crystal  space group  functional  result
Y4SnCBi  Cmcm  DFT-r2SCAN  magnitude of the Bi quadrupole coupling constant 177 MHz; highest NQR transition frequency for Bi 29.5 MHz
Ti2PdPtCu2In2  P-4m2, no. 115  DFT-r2SCAN  magnitude of the Pd quadrupole coupling constant 3.03 MHz; highest NQR transition frequency for Pd 0.908 MHz; principal component of the electric field gradient at the indium site -0.25 ×10²¹ V/m²; magnitude of the In quadrupole coupling constant 4.73 MHz; highest NQR transition frequency for In 0.784 MHz
NdCo2As2  I4/mmm  DFT-r2SCAN  magnitude of the As quadrupole coupling constant 103 MHz; highest NQR transition frequency for As 51.6 MHz
C16H12BrClO2S  P-1, no. 2  r²SCAN+rVV10  magnitude of the Br quadrupole coupling constant 556 MHz; highest NQR transition frequency for Br 278 MHz; principal component of the electric field gradient at the chlorine site 35.1 ×10²¹ V/m²; η of the EFG at Cl 0.10; magnitude of the Cl quadrupole coupling constant 69.3 MHz; highest NQR transition frequency for Cl 34.7 MHz
Cu2In2TeS3  C2, no. 5  DFT-r2SCAN  magnitude of the In quadrupole coupling constant 26.9 MHz; highest NQR transition frequency for In 4.14 MHz; principal component of the electric field gradient at the tellurium site -28.4 ×10²¹ V/m²; η of the EFG at Te 0.42
La4CoCu  P2_1/m, no. 11  DFT-r2SCAN  magnitude of the Cu quadrupole coupling constant 24.2 MHz; highest NQR transition frequency for Cu 12.3 MHz
LaCoZr2N4  Cmcm, no. 63  DFT-r2SCAN  magnitude of the Co quadrupole coupling constant 53.1 MHz; highest NQR transition frequency for Co 11.3 MHz; principal component of the electric field gradient at the zirconium site -3.26 ×10²¹ V/m²; η of the EFG at Zr 0.91; magnitude of the Zr quadrupole coupling constant 13.9 MHz; highest NQR transition frequency for Zr 3.72 MHz
HfNiRhZn  I-4m2, no. 119  DFT-r2SCAN  magnitude of the Ni quadrupole coupling constant 0.461 MHz; highest NQR transition frequency for Ni 0.231 MHz; principal component of the electric field gradient at the rhodium site 1.41 ×10²¹ V/m²; η of the EFG at Rh 0.00; principal component of the electric field gradient at the zinc site -1.27 ×10²¹ V/m²; η of the EFG at Zn 0.00
BaAu2In  Pnma, no. 62  DFT-r2SCAN  magnitude of the In quadrupole coupling constant 178 MHz; highest NQR transition frequency for In 29.7 MHz
V4MnGa  P4/mmm  DFT-r2SCAN  magnitude of the Ga quadrupole coupling constant 19.4 MHz; highest NQR transition frequency for Ga 9.72 MHz
Ba2LaTaO6  C2/m, no. 12  DFT-r2SCAN  magnitude of the La quadrupole coupling constant 25.4 MHz; highest NQR transition frequency for La 5.19 MHz; principal component of the electric field gradient at the tantalum site -1.98 ×10²¹ V/m²; η of the EFG at Ta 0.79; magnitude of the Ta quadrupole coupling constant 152 MHz; highest NQR transition frequency for Ta 30.4 MHz
PdZnAl3  Cmce, no. 64  DFT-r2SCAN  magnitude of the Zn quadrupole coupling constant 8.57 MHz; highest NQR transition frequency for Zn 2.45 MHz